DFT results

| Compound | Space group | System | Theory | Electronic heat capacity coefficient γ [mJ/(mol K²)] |
|---|---|---|---|---|
| (001) WRu2 surface | I41/amd | 11.7 Å film | PBEsol+DMFT | 6.582 |
| HfTiN2 | Pmmn | - | PBEsol+DMFT | 3.852 |
| TiAg4Al | Cmmm | - | PBEsol+DMFT | 8.070 |
| MgRh2B2 | I4/mmm | - | PBEsol+DMFT | 1.855 |
| CsVAs2 | Fd-3m | - | PBEsol+DMFT | 5.108 |
| Co4Rh | I4/m | at 4 GPa | PBEsol+DMFT | 49.410 |
| PbRu2O6 | P-31m | on the lattice of PbMn2O6 | PBEsol+DMFT | 31.644 |
| B2 TiRu | Pm-3m | -1.5% uniaxial strain along [111] | PBEsol+DMFT | 1.318 |
| TaCoRh6 | P4/mmm | - | PBEsol+DMFT | 59.656 |
| (100) ordered Sr0.5Ca0.5NbO3 surface | I-42m | 8.4 Å film | PBEsol+DMFT | 10.290 |
| Co6Zn3SnPb2 | Immm | - | PBEsol+DMFT | 52.50 |
| (100) CaRhGeSi2 surface | I4mm | 6.2 Å film | PBEsol+DMFT | 6.410 |
| Ti2Cd | Fmmm | - | PBEsol+DMFT | 6.390 |
| Co8RhPt | P4/m | - | PBEsol+DMFT | 148.2 |
| RuCoNi | I4mm | - | PBEsol+DMFT | 21.594 |
| TiW2Mn | - | thin film exposing the (110) face, about 9 Å thick | PBEsol+DMFT | 23.256 |